crystal & symmetry & case & functional & remark & result & experimental value \\
\hline
orthorhombic ruthenium sesquisilicide & - & Ge$_{\mathrm{Si}}$ defect, Wyckoff 8d, x = 0.13, y = 0.4, z = 0.4, optimal growth conditions for forming this defect & r2SCAN with HSE06 band edges & - & formation energy for E$_{F}$ in the middle of the band gap -0.01 eV & - \\
strontium aluminum oxide (Sr$_{2}$Al$_{2}$O$_{5}$) & Ima2, orthorhombic & mobile electrons & HSE06 + spin-orbit coupling & - & Seebeck coefficient at 600 K and a carrier concentration of 1e+18 cm⁻³ -488 μV K⁻¹; Seebeck coefficient at 600 K and a carrier concentration of 1e+19 cm⁻³ -293 μV K⁻¹; Seebeck coefficient at 600 K and a carrier concentration of 1e+20 cm⁻³ -121 μV K⁻¹ & - \\
tin(II) metaphosphate (SnP$_{2}$O$_{6}$) & P2$_{1}$/c, monoclinic & - & r2SCAN+rVV10 & - & shortest P–O distance 1.48 Å; shortest Sn–O distance 2.15 Å & - \\
La3Ag2In & P4/mmm & - & DFT-r2SCAN & - & modulus of elasticity in shear 17.9 GPa; elastic modulus 48.3 GPa; Poisson's coefficient ν 0.35; mass per unit volume 7.17 g/cm3; incompressibility K 52.6 GPa; universal anisotropy index A^U 1.1 & - \\
Si$_{0.93}$Ca$_{0.07}$O$_{1.452}$N$_{0.319}$ glass & - & - & r2SCAN+rVV10 & a learned potential made the glass & average Born effective charge of Ca 2.31 e; average Born effective charge of N -2.02 e; average Born effective charge of O -1.69 e; average Born effective charge of Si 3.17 e & - \\
thallium lead plutonium oxide (Tl$_{4}$PbPu$_{3}$O$_{12}$) & Im$\bar{3}$m, cubic & - & DFT-HSE06 & - & calculated E$_{gap}$ 2.02 eV & - \\
Ge$_{3}$Si$_{6}$C & Cm, monoclinic & - & BLYP & doubtful: it includes the strain energy of another functional's geometry & ΔH$_{f}$ 0.25 eV per atom & - \\
SrIrGaSn intermetallic & R3m, rhombohedral & - & DFT-r2SCAN & - & optical reflectivity R at 450 nm 47 %; optical reflectivity R at 550 nm 53 %; optical reflectivity R at 633 nm 61 %; optical reflectivity R at 650 nm 62 % & - \\
HfWZn$_{4}$ intermetallic & F$\bar{4}$3m, cubic & - & DFT (LDA) & - & ΔH$_{f}$ -0.12 eV per atom & - \\
wurtzite indium antimonide & - & Ni$_{\mathrm{In}}$ defect, optimal growth conditions for forming the defect & r2SCAN+rVV10 with HSE06 band edges & further charges may be stable & formation energy E$_{f}$ of the defect with charge +1 for a Fermi level at the top of the valence band 2.14 eV; formation energy E$_{f}$ of the defect with charge 0 for a Fermi level at the top of the valence band 1.82 eV; formation energy E$_{f}$ of the defect with charge -1 for a Fermi level at the top of the valence band 1.89 eV; formation energy E$_{f}$ of the defect with charge -2 for a Fermi level at the top of the valence band 2.51 eV; formation energy E$_{f}$ of the defect with charge -3 for a Fermi level at the top of the valence band 3.58 eV & - \\
ordered ScP$_{0.5}$As$_{0.5}$ & R$\bar{3}$m, rhombohedral & (11$\bar{2}$0) surface plane, slab thickness = 5.6 Å & MACE-MPA-0 (machine-learned potential) & - & surface energy per unit area 1.46 J/m² & - \\
chalcopyrite zinc tin arsenide & - & - & DFT-HSE06 & - & calculated E$_{gap}$ 0.67 eV & band gap = 0.73 eV (chalcopyrite, 300 K) \\
BeGeN$_{2}$ & I$\bar{4}$2d, tetragonal & carriers: holes & a thermal average over PBEsol's bands (fitted to HSE06's, with spin-orbit coupling) & - & hole conductivity effective mass (HSE06 bands) 0.850 mₑ & - \\
LaCu$_{11}$Al intermetallic & C2/m, monoclinic & - & DFT-r2SCAN & - & L* (CIELAB colour) 83; CIELAB a* (+ red, − green) 5; CIELAB b* 6; chroma C* 8 & - \\
TiNb$_{2}$Mo$_{3}$ intermetallic & Cmmm, orthorhombic & - & PET-MAD-S 1.6 (machine-learned potential) & - & Voigt–Reuss–Hill shear modulus 47.78 GPa; Hill Young's modulus E$_{H}$ 129.5 GPa; ν (Hill average) 0.355; longitudinal sound velocity v$_{l}$ (polycrystalline) 4.946 km s⁻¹; shear sound speed (polycrystalline) 2.345 km s⁻¹; Θ$_{D}$ (elastic) 307.9 K & - \\
RbMgBi intermetallic & P4/nmm, tetragonal & - & DFT-PBEsol & - & hole eff. mass (directional harmonic avg.) 0.397 mₑ; Voigt–Reuss–Hill shear modulus 12.69 GPa; Hill Young's modulus E$_{H}$ 31.40 GPa; elastic constant C$_{11}$ 47.27 GPa; elastic constant C$_{12}$ 7.06 GPa & - \\